Calculated properties

AgInTeS (I2$_1$2$_1$2$_1$)
functional: r2SCAN+rVV10
V/N: 28.4 Å3/atom

InSI (P2$_1$/c)
functional: HSE06
V/N: 38.4 Å3/atom

GeSb$_4$As$_3$ (R3m)
functional: r2SCAN
V/N: 26.7 Å3/atom

HfZrCSb (P$\bar{6}$m2)
functional: r2SCAN
V/N: 17.7 Å3/atom

Sn3Pb3S2Te4 (Pm)
functional: PBEsol
V/N: 29.7 Å3/atom

KV(CO$_3$)$_2$ (P$\bar{1}$)
functional: r2SCAN+U
V/N: 12.2 Å3/atom

PrSmO$_2$Cl$_2$ (P4mm)
functional: r2SCAN
V/N: 18.5 Å3/atom

calcium scandium selenide (CaSc$_2$Se$_4$) (Fd$\bar{3}$m)
functional: r2SCAN+rVV10
V/N: 27.1 Å3/atom

Ga$_3$NP$_2$ (I$\bar{4}$m2), -1% uniaxial strain along [001]
functional: CHGNet 0.3.0+D3(BJ) (machine-learned potential)
V/N: 16.9 Å3/atom

Ta3TiC2Pb2 (P3m1)
functional: PET-OMat-S (machine-learned potential)
V/N: 16.4 Å3/atom

sodium thallium titanium chloride (NaTl$_2$TiCl$_6$) (P$\bar{1}$)
functional: r2SCAN+U+rVV10
V/N: 25.6 Å3/atom

intermetallic TiCu$_5$ (F$\bar{4}$3m), +0.5% uniaxial strain along [110]
functional: r2SCAN
V/N: 12.5 Å3/atom

ruthenium aluminum phosphide (Ru$_6$Al$_5$P) (Immm)
functional: r2SCAN
V/N: 13.0 Å3/atom

intermetallic Cu$_3$Ni (P4/mmm)
functional: PBEsol
V/N: 11.1 Å3/atom

bismuth plutonium oxide (Bi$_2$PuO$_6$) (Immm)
functional: r2SCAN
V/N: 13.3 Å3/atom

Ru3Mo3Ni2 (P4mm)
functional: PBEsol
V/N: 13.4 Å3/atom